Calculated properties

Crystal & Space group & Functional & Result \\
\hline
Fm-3m RbCl(100) on I4/mmm Na4OI2(001), fit 2 & - & r²SCAN+rVV10 & work of separation 0.153 J/m²; shortest distance across 3.06 Å; interface dipole -0.155 eV \\
AlTc₂ & No. 139 & DFT (r2SCAN) & elastic constant (C11) 392 GPa; elastic constant (C12) 160 GPa; elastic constant (C13) 197 GPa; elastic constant (C33) 313 GPa; elastic constant (C44) 176 GPa; elastic constant (C66) 186 GPa \\